Calculated properties

amorphous Sc0.5Ta0.5O2 was studied in r2SCAN+rVV10 (remark: a learned potential made the glass; this method failed its lab check; its conductivities tend to be low), where its thermal conductivity (Allen-Feldman, 100 K) equals 0.413 W/(m K), its thermal conductivity (Allen-Feldman, 150 K) equals 0.599 W/(m K), its thermal conductivity (Allen-Feldman, 200 K) equals 0.736 W/(m K), its thermal conductivity (Allen-Feldman, 250 K) equals 0.834 W/(m K), its thermal conductivity (Allen-Feldman, 400 K) equals 0.992 W/(m K) and its thermal conductivity (Allen-Feldman, 500 K) equals 1.04 W/(m K).
amorphous Hf0.58Si0.27Al0.15O1.925 was studied in r2SCAN+rVV10 (remark: a learned potential made the glass; this method failed its lab check; its conductivities tend to be low), where its thermal conductivity (Allen-Feldman, 100 K) equals 0.333 W/(m K), its thermal conductivity (Allen-Feldman, 150 K) equals 0.463 W/(m K), its thermal conductivity (Allen-Feldman, 200 K) equals 0.564 W/(m K), its thermal conductivity (Allen-Feldman, 250 K) equals 0.640 W/(m K), its thermal conductivity (Allen-Feldman, 400 K) equals 0.769 W/(m K) and its thermal conductivity (Allen-Feldman, 500 K) equals 0.812 W/(m K).
Within r2SCAN+rVV10, amorphous Nb0.39Si0.37Ge0.24O2.195 (remark: a learned potential made the glass; the cells have voids; this method failed its lab check; its conductivities tend to be low) is found to have a thermal conductivity (Allen-Feldman, 600 K) of 0.735 W/(m K).
Within r2SCAN+rVV10, amorphous Ge0.29As0.3Se0.41 (remark: a learned potential made the glass; this method failed its lab check; its conductivities tend to be low) is found to have a thermal conductivity (Allen-Feldman, 600 K) of 0.174 W/(m K).
Within r2SCAN+rVV10, amorphous SiYOxNy (Si:Y = 77:23, O:N = 53:47) (remark: a learned potential made the glass; this method failed its lab check; its conductivities tend to be low) is found to have a thermal conductivity (Allen-Feldman, 100 K) of 0.395 W/(m K), a thermal conductivity (Allen-Feldman, 150 K) of 0.582 W/(m K), a thermal conductivity (Allen-Feldman, 200 K) of 0.721 W/(m K), a thermal conductivity (Allen-Feldman, 250 K) of 0.824 W/(m K), a thermal conductivity (Allen-Feldman, 400 K) of 1.01 W/(m K) and a thermal conductivity (Allen-Feldman, 500 K) of 1.07 W/(m K).
Within r2SCAN+rVV10, amorphous Hf80Zr20 oxynitride with 50% N (remark: a learned potential made the glass; this method failed its lab check; its conductivities tend to be low) is found to have a thermal conductivity (Allen-Feldman, 600 K) of 0.978 W/(m K).
amorphous Al0.81Ta0.07Hf0.06La0.06O1.6 was studied in r2SCAN+rVV10 (remark: a learned potential made the glass; this method failed its lab check; its conductivities tend to be low), where its thermal conductivity (Allen-Feldman, 100 K) equals 0.436 W/(m K), its thermal conductivity (Allen-Feldman, 150 K) equals 0.687 W/(m K), its thermal conductivity (Allen-Feldman, 200 K) equals 0.884 W/(m K), its thermal conductivity (Allen-Feldman, 250 K) equals 1.03 W/(m K), its thermal conductivity (Allen-Feldman, 400 K) equals 1.28 W/(m K) and its thermal conductivity (Allen-Feldman, 500 K) equals 1.36 W/(m K).
amorphous Ge0.2Si0.2Sb0.29Te0.31 was studied in r2SCAN+rVV10 (remark: a learned potential made the glass; this method failed its lab check; its conductivities tend to be low), where its thermal conductivity (Allen-Feldman, 100 K) equals 0.135 W/(m K), its thermal conductivity (Allen-Feldman, 150 K) equals 0.141 W/(m K), its thermal conductivity (Allen-Feldman, 200 K) equals 0.144 W/(m K), its thermal conductivity (Allen-Feldman, 250 K) equals 0.145 W/(m K), its thermal conductivity (Allen-Feldman, 400 K) equals 0.147 W/(m K) and its thermal conductivity (Allen-Feldman, 500 K) equals 0.147 W/(m K).
amorphous Ge0.08Si0.36Se0.56 was studied in r2SCAN+rVV10 (remark: a learned potential made the glass; this method failed its lab check; its conductivities tend to be low), where its thermal conductivity (Allen-Feldman, 600 K) equals 0.182 W/(m K).
Within r2SCAN+rVV10, amorphous C75H15Si10 at 2.399 g/cm³ (remark: a learned potential made the glass; this method failed its lab check; its conductivities tend to be low) is found to have a thermal conductivity (Allen-Feldman, 600 K) of 1.74 W/(m K).
amorphous Ge0.14Se0.19S0.67 was studied in r2SCAN+rVV10 (remark: a learned potential made the glass; this method failed its lab check; its conductivities tend to be low), where its thermal conductivity (Allen-Feldman, 100 K) equals 0.119 W/(m K), its thermal conductivity (Allen-Feldman, 150 K) equals 0.127 W/(m K), its thermal conductivity (Allen-Feldman, 200 K) equals 0.132 W/(m K), its thermal conductivity (Allen-Feldman, 250 K) equals 0.134 W/(m K), its thermal conductivity (Allen-Feldman, 400 K) equals 0.137 W/(m K) and its thermal conductivity (Allen-Feldman, 500 K) equals 0.137 W/(m K).
amorphous C0.62Si0.38 (mass density 2.567 g cm⁻³) was studied in r2SCAN+rVV10 (remark: a learned potential made the glass; this method failed its lab check; its conductivities tend to be low), where its thermal conductivity (Allen-Feldman, 100 K) equals 0.467 W/(m K), its thermal conductivity (Allen-Feldman, 150 K) equals 0.744 W/(m K), its thermal conductivity (Allen-Feldman, 200 K) equals 0.940 W/(m K), its thermal conductivity (Allen-Feldman, 250 K) equals 1.07 W/(m K), its thermal conductivity (Allen-Feldman, 400 K) equals 1.27 W/(m K) and its thermal conductivity (Allen-Feldman, 500 K) equals 1.33 W/(m K).
amorphous AlOxNy (O:N = 61:39) was studied in r2SCAN+rVV10 (remark: a learned potential made the glass; this method failed its lab check; its conductivities tend to be low), where its thermal conductivity (Allen-Feldman, 100 K) equals 0.567 W/(m K), its thermal conductivity (Allen-Feldman, 150 K) equals 0.918 W/(m K), its thermal conductivity (Allen-Feldman, 200 K) equals 1.19 W/(m K), its thermal conductivity (Allen-Feldman, 250 K) equals 1.38 W/(m K), its thermal conductivity (Allen-Feldman, 400 K) equals 1.72 W/(m K) and its thermal conductivity (Allen-Feldman, 500 K) equals 1.82 W/(m K).